First-principles data

1. TbFe4Al9Si6 (P42/nmc): DFT (r2SCAN) plasma energy ħω_p 0.54 eV, r.m.s. Fermi speed 2.07 ×10⁵ m/s, ρλ 399 ×10⁻¹⁶ Ω m², minimum unscreened plasma frequency 0.51 eV, maximum plasma frequency 0.59 eV, product of bulk resistivity and mean free path (ρ_0λ) along the optimal axis 311 ×10⁻¹⁶ Ω m²
2. 4H-SiC with an Al2Zn2O5 overlayer: DFT (r2SCAN) (remark: a learned potential made the glass) density ρ of the insulating film 3.774 g/cc, high-frequency dielectric constant of the insulator 2.977
3. CoFeS4 (P2/m): DFT (r2SCAN) absorptive part ε_2 of the interband dielectric function averaged from 800 to 2500 nm 7.8
4. K2MnPo2 (Ibam): r2SCAN+rVV10 shifted to the HSE06 gap calculated absorption onset energy minus bandgap 0.13 eV, threshold energy for direct absorption of 10 per micrometer 2.96 eV, direct absorption coefficient at 589 nm 0.00 per μm, maximum theoretical PV efficiency for a 0.5-micrometer-thick absorber (direct absorption only) 12.1 %
5. Ce3CmV4O16 (C222): r2SCAN+U shifted to the HSE06 gap calculated absorption onset energy minus bandgap 0.00 eV, threshold energy for direct absorption of 10 per micrometer 5.31 eV, direct absorption coefficient at 589 nm 3.3 per μm, maximum theoretical PV efficiency for a 0.5-micrometer-thick absorber (direct absorption only) 21.3 %
6. Mg2CdSe3 (Cc), Al interstitial defect (Al_i): a hydrogen-like model (on r2SCAN+rVV10's band mass) (remark: a hydrogen-like estimate) E_C − E_D 0.05 eV
7. Ti4Pd2Zn (R-3m): DFT (r2SCAN) largest local spin moment inside an integration sphere 0.87 μ_B
8. Cs2NaBAs2 (C2/m): r2SCAN+rVV10 average QTAIM charge of Cs 0.74 e, average QTAIM charge of Na 0.81 e, average QTAIM charge of B -0.22 e, average QTAIM charge of As -1.03 e
9. TbNiAl4 (Cmcm): DFT (r2SCAN) shear modulus μ 66.6 GPa, elastic modulus 164 GPa, Poisson's ratio (μ) 0.23, mass per unit volume 5.28 g/cc, bulk modulus 100 GPa, universal anisotropic index 0.31
10. 6H-Ba3SrTa2O9: DFT (r2SCAN) hole effective mass in the ab plane 9.5 m0, hole mass parallel to the c-axis 30 m0
11. BaSrBi10 (C2/m), [010], [100] shear strain component = +2.25%: DFT-PBEsol electronic density of states near the Fermi level (within about 0.4 eV) 0.521 states/eV per atom, strain energy 0.727 meV per atom, shearing stress 0.287 GPa
12. HfAuIn (F-43m): HSE06+SOC 300 K thermoelectric power (TEP) without doping -472 μV K⁻¹, 600 K thermoelectric power (TEP) without doping -258 μV K⁻¹, 900 K thermoelectric power (TEP) without doping -189 μV K⁻¹
13. C6H4Ag2N8 (Pna21), Ag vacancy, site 4a at 0.15 0.79 0.39: r2SCAN+rVV10 with HSE06 band edges (remark: further charges may be stable) ZPL energy for electron capture by the 0 charge state 1.47 eV, Franck-Condon shift d_FC for capture of an electron by a center of charge 0 0.69 eV, average vibrational quantum for electron capture by a centre of charge 0 60 meV, classical electron capture barrier for charge state 0 0.21 eV, emission peak energy for radiative electron capture in charge state 0 0.77 eV, 300 K emission peak width (FWHM) for capture of a CBM electron by the 0 charge state 0.53 eV
14. BaGa4O7 (Pmn21), Mg incorporated on the Ga sublattice (MgGa), Wyckoff position 4b at (0.25, 0.19, 0.48), most favourable chemical potential limit for the defect: r2SCAN with HSE06 band edges defect formation energy of the +3 charge state for E_F at the valence band edge 0.62 eV, defect formation energy of the +2 charge state for E_F at the valence band edge 1.26 eV, defect formation energy of the 0 charge state for E_F at the valence band edge 2.50 eV, defect formation energy of the -1 charge state for E_F at the valence band edge 3.63 eV
15. YIr2Ga3 (Cmcm): DFT (r2SCAN) bandgap calculated with spin–orbit coupling (SOC) 0.00 eV
16. Hf2FeRh (Fm-3m): DFT (r2SCAN) Hf–Fe nearest-neighbor distance 2.78 Å, Hf–Rh nearest-neighbor distance 2.78 Å
17. C14H10CdN6S2 (P-1): r2SCAN+rVV10 average QTAIM charge of Cd 1.27 e, average QTAIM charge of C 0.33 e, average QTAIM charge of N -1.18 e, average QTAIM charge of H 0.10 e, average QTAIM charge of S 0.13 e
18. MgHgZn2Se4 (I-42m), self-localized hole: r2SCAN+rVV10 (remark: no self-trapped carrier was found) self-trapping energy 0.00 eV
19. C16H14N2O3 (P-1): r2SCAN+SOC valence-band spin splitting 0.00 meV, VB spin-splitting coefficient α 0.00 eV Å, conduction-band spin splitting Δ_c 0.00 meV, spin-splitting coefficient α for conduction electrons 0.00 eV Å
20. FeNiPt6 (P4/mmm): DFT (r2SCAN) ε″ (interband, 3 eV) 13, ε″ (interband, 5 eV) 5.1
21. y-yttrium disilicate: HSE06+BSE E_B of the lowest-lying direct exciton 0.956 eV, refractive index at λ = 589 nm from the Bethe–Salpeter equation 1.786; vs experiment: Y2Si2O7 (phase not stated): refractive index 1.744 (at 589 nm, greatest principal value)
22. WPt12Zn3 (P4/mmm): DFT (r2SCAN) ε″ (interband, 3 eV) 19, ε″ (interband, 5 eV) 6.0
23. Ta2MnRu (Fm-3m): DFT (r2SCAN) average atomic basin volume of tantalum from Bader analysis 13.9 Å³, average atomic basin volume of manganese from Bader analysis 13.4 Å³, average atomic basin volume of ruthenium from Bader analysis 18.6 Å³
24. Sr2BN2F (Pnma), N-on-F antisite (NF): r2SCAN with HSE06 band edges (remark: further charges may be stable) unpaired electron count at charge +3 1, unpaired electron count at charge +1 1, unpaired electron count at charge 0 0.00, unpaired electron count at charge -1 1, unpaired electron count at charge -2 0.00